Crystal; Space group; Case; Theory; Remark; Result
PbZrO3; Pbam; Pb vacancy, site 4h at 0.19 0.12 0.5, in the growth that favours it most; r2SCAN with HSE06 band edges; "further charges may be stable; The perfect crystal gains by a distortion that a defect or a carrier set off in another calculation, so it is probably unstable at 0 K, and these numbers are for the undistorted form"; formation energy at the VBM for charge state -2 3.90 eV
Hf2TiS6; C2/m, #12; Cl-on-S substitution (ClS), site 4i at 0.37 0 0.98, in the growth that favours it most; r2SCAN+rVV10 with HSE06 band edges; further charges may be stable; "formation energy at the VBM for charge state +1 -0.85 eV; formation energy at the VBM for charge state 0 0.20 eV"
Rb2GeS3; C2/m, #12; vacant Ge site (VGe), in the growth that favours it most; r2SCAN+rVV10 with HSE06 band edges; -; "formation energy at the VBM for charge state +2 -0.59 eV; formation energy at the VBM for charge state +1 -0.16 eV; formation energy at the VBM for charge state 0 0.67 eV; formation energy at the VBM for charge state -1 3.57 eV; formation energy at the VBM for charge state -2 6.15 eV; formation energy at the VBM for charge state -3 10.51 eV"
chalcopyrite copper gallium diselenide; -; Mg-on-Ga substitution (MgGa), in the growth that favours it most; r2SCAN with HSE06 band edges; -; "formation energy at the VBM for charge state 0 0.77 eV; formation energy at the VBM for charge state -1 0.81 eV"
La2Zr2O7; C2/m; Cl on O's site, site 2c at 0 0 0.5, in the growth that favours it most; r2SCAN with HSE06 band edges; -; "formation energy at the VBM for charge state +1 -2.93 eV; formation energy at the VBM for charge state 0 1.80 eV; formation energy at the VBM for charge state -1 6.82 eV"
Cu2B2SeS3; C2; F on S's site, site 4c at 0.25 0.77 0.31, in the growth that favours it most; r2SCAN with HSE06 band edges; further charges may be stable; "formation energy at the VBM for charge state +1 0.93 eV; formation energy at the VBM for charge state 0 2.70 eV; formation energy at the VBM for charge state -1 4.45 eV"
BeGeAs2; I-42d, #122; Ni-on-Ge substitution (NiGe), in the growth that favours it most; r2SCAN with HSE06 band edges; -; "formation energy at the VBM for charge state +2 2.51 eV; formation energy at the VBM for charge state +1 2.20 eV; formation energy at the VBM for charge state 0 1.88 eV; formation energy at the VBM for charge state -1 2.17 eV; formation energy at the VBM for charge state -2 3.12 eV; formation energy at the VBM for charge state -3 4.92 eV"
Ba2PtZrO6; Fm-3m; Pt vacancy, in the growth that favours it most; r2SCAN with HSE06 band edges; further charges may be stable; "formation energy at the VBM for charge state +2 6.20 eV; formation energy at the VBM for charge state 0 6.46 eV; formation energy at the VBM for charge state -1 7.59 eV; formation energy at the VBM for charge state -2 9.03 eV; formation energy at the VBM for charge state -3 9.15 eV; formation energy at the VBM for charge state -4 10.12 eV"
AgScP2S6; P-31c; interstitial H, in the growth that favours it most; r2SCAN+rVV10 with HSE06 band edges; -; "formation energy at the VBM for charge state +1 0.07 eV; formation energy at the VBM for charge state -1 3.24 eV"
columbite-type zinc metavanadate; -; interstitial vanadium, in the growth that favours it most; r2SCAN with HSE06 band edges; further charges may be stable; formation energy at the VBM for charge state -1 5.98 eV
Ca3Ge2P4; P21/c, #14; N-on-P substitution (NP), site 4e at 0.04 0.69 0.22, in the growth that favours it most; r2SCAN with HSE06 band edges; -; "formation energy at the VBM for charge state +2 2.37 eV; formation energy at the VBM for charge state 0 1.45 eV; formation energy at the VBM for charge state -1 3.26 eV; formation energy at the VBM for charge state -2 4.53 eV"
Li2PdO2; Immm, #71; Li on the Pd site (LiPd), in the growth that favours it most; r2SCAN with HSE06 band edges; further charges may be stable; "formation energy at the VBM for charge state 0 0.64 eV; formation energy at the VBM for charge state -1 1.49 eV"
InAsS3; Cmc21, #36; As on the In site (AsIn), in the growth that favours it most; r2SCAN+rVV10 with HSE06 band edges; further charges may be stable; formation energy at the VBM for charge state 0 0.10 eV
La2ScAlO6; P21/c, #14; vacant Sc site (VSc), in the growth that favours it most; r2SCAN with HSE06 band edges; further charges may be stable; "formation energy at the VBM for charge state +1 3.71 eV; formation energy at the VBM for charge state -1 6.22 eV; formation energy at the VBM for charge state -3 8.43 eV"
GeSiS3; P21/c, #14; F-on-S substitution (FS), site 4e at 0.05 0.66 0.9, in the growth that favours it most; r2SCAN+rVV10 with HSE06 band edges; further charges may be stable; "formation energy at the VBM for charge state +1 -0.40 eV; formation energy at the VBM for charge state 0 1.65 eV; formation energy at the VBM for charge state -1 3.56 eV"
TaOI2; C2/m, #12; vacant O site (VO), in equilibrium with the phases into which the crystal would decompose; r2SCAN+rVV10 with HSE06 band edges; -; "formation energy at the VBM for charge state +2 0.30 eV; formation energy at the VBM for charge state +1 1.12 eV"